Simulation summary

Ba7In3O2 (I4/mmm) by r2SCAN+rVV10 -> G 15 GPa, tensile modulus 39 GPa
tolovkite (IrSbS) (P213) by r2SCAN -> NLO coefficient d_powder 13.4 pm/V, maximum SHG coefficient d for parallel pump and harmonic polarizations 18.4 pm/V, real part of the refractive index 3.813, Miller's ratio 0.005 pm/V